Calculated properties

α-MgCl2 (R-3m, no. 166); rev-vdW-DF2; unit-cell volume (hexagonal axes): 199.8 Å³; number of formula units Z: 3
InMo3Se3 (P63/m, no. 176); r²SCAN; volume of the unit cell (14 atoms): 318.8 Å³
YCr(BO3)2 (R-3); r²SCAN+U; conventional cell volume (hexagonal axes, 30 atoms): 305.7 Å³
In3AlAs2Sb2 (P-4m2, no. 115); mBEEF; volume of the conventional unit cell: 239.1 Å³; number of formula units Z: 1; volume per atom: 29.89 Å³
PbTaO4 (Cc, no. 9); r²SCAN+rVV10; unit cell volume (Z = 8): 625.4 Å³
La2RuAlO6 (R-3); GGA-PBEsol; conventional cell volume (hexagonal axes): 344.1 Å³; number of formula units Z: 3
Ru2CuAl3 (P4/mmm); GGA-PBEsol; conventional cell volume (Z = 1): 78.77 Å³; volume per atom: 13.13 Å³
MnTiSe2 (P-3m1, no. 164); r²SCAN; cell volume: 77.76 Å³; number of atoms in the cell: 4
Ba2Au4ZnGaIn2 (C222, no. 21); MACE-MPA-0 (machine-learned potential); cell volume V (20 atoms): 510.1 Å³
LiMgIrSn (F-43m, no. 216); DFT-LDA; volume of the unit cell: 248.7 Å³; number of formula units Z: 4
Pt5NiGeSi2 (Amm2); PET-OMat-S (machine-learned potential); volume of the conventional unit cell (Z = 2): 267.2 Å³
LuOCl (P4/nmm); rev-vdW-DF2; unit cell volume (6 atoms): 95.88 Å³; volume per atom: 15.98 Å³
Zr4Ta2SiC4 (C2/m, no. 12); SevenNet-l3i5 (machine-learned potential); cell volume: 324.4 Å³; number of atoms in the cell: 22
AuInSb (P3m1, no. 156); r²SCAN+rVV10; unit-cell volume: 72.72 Å³; number of atoms in the cell: 3; volume per atom: 24.24 Å³
MgZnSe2 (P3m1, no. 156); GGA-PBE; volume of the conventional unit cell: 101.1 Å³; number of formula units Z: 1
Ho2NiSi (Amm2, no. 38); r²SCAN; unit cell volume (Z = 2): 165.8 Å³
Mn2MoTc2F15 (Cc, no. 9); r²SCAN+U; unit cell volume: 1108 Å³; number of atoms in the cell: 80
Sc3AsS3 (P21/m, no. 11); PET-MAD-S 1.6 (machine-learned potential); volume of the unit cell: 289.2 Å³; number of formula units Z: 2
cubic K3Sb; GGA-PBEsol; cell volume: 586.4 Å³; number of atoms in the cell: 16; volume per atom: 36.65 Å³
Ge2N2Te (Cmc21, no. 36); r²SCAN; cell volume: 369.6 Å³; number of formula units Z: 4
orthorhombic perovskite LaScO3; GGA-PBEsol; unit cell volume: 261.6 Å³; number of atoms in the cell: 20
cubic NbN; GGA-PBE; volume of the conventional unit cell (8 atoms): 86.26 Å³
Hf2Si (I4/mcm, no. 140); GGA-PBEsol; unit cell volume (Z = 4): 217.8 Å³
PtAuSn8 (C222, no. 21); PET-MAD-S 1.6 (machine-learned potential); unit-cell volume: 496.6 Å³; number of atoms in the cell: 20